Computed values

Within DFT (r2SCAN), monoclinic Ag2SbTeS4 (C2/c) is found to have an occupied Te 5s band center relative to the Fermi level of -11.11 eV, a per-atom electron population of the occupied Te(5p) states of 3.5, a per-atom electron population of the occupied S(3p) states of 4.7 and an occupied S 3p band center relative to the Fermi level of -3.54 eV.
orthorhombic Cd4SSe3 (Pmn21) (pressure: 6 GPa) was studied in DFT (PBEsol), where its lowest zone-center optical phonon frequency (negative if imaginary) equals 16.41 1/cm.
Within DFT (r2SCAN), a (10-11)-oriented surface of hexagonal TaN (P-62m) (top layer N, then Ta) is found to have an isotropic part of the surface stress tensor (positive for tension) of 3.0 N/m.
Interstitial O in BaHf(BO3)2 (R-3c) (in the growth that favours it most) was studied in r2SCAN with HSE06 band edges (remark: further charges may be stable), where its formation energy in the +1 charge state with the Fermi level at the valence band maximum equals 2.10 eV, its formation energy in the 0 charge state with the Fermi level at the valence band maximum equals 2.80 eV, its formation energy in the -1 charge state with the Fermi level at the valence band maximum equals 5.00 eV and its formation energy in the -2 charge state with the Fermi level at the valence band maximum equals 7.13 eV.
Within DFT (r2SCAN), LaFeNi3Cu (P-6m2) is found to have an unscreened plasma frequency of 4.00 eV, a square root of the mean-square Fermi velocity of 3.80 ×10⁵ m/s, a resistivity–mean free path product (ρλ) of 12.9 ×10⁻¹⁶ Ω m², a smallest principal plasma frequency of 3.31 eV, a highest plasma frequency ωp in any direction of 5.11 eV and a product of resistivity and electron mean free path along the most favourable axis of 7.95 ×10⁻¹⁶ Ω m².
A (10-10)-oriented surface of rhombohedral Rb2CdSnCl6 (R-3) (4.4-Å-thick slab) was studied in hybrid DFT (HSE06), where its valence band maximum below the vacuum level equals 6.9 eV.
Within DFT (r2SCAN), orthorhombic Cu2SnO3 (Imm2) is found to have a per-atom electron population of the occupied Cu(3d) states of 9.7, an occupied Cu 3d band center relative to the Fermi level of -1.55 eV, a per-atom electron population of the occupied Sn(5s) states of 0.8, an occupied Sn 5s band center relative to the Fermi level of -8.17 eV, a per-atom electron population of the occupied Sn(5p) states of 1.0 and an occupied Sn 5p band center relative to the Fermi level of -6.28 eV.
rhombohedral Ba3Ca3Bi2SbH3 (R32) (pressure: 8 GPa) was studied in MACE-MPA-0 (machine-learned potential), where its volume equals 25 Å³ per atom.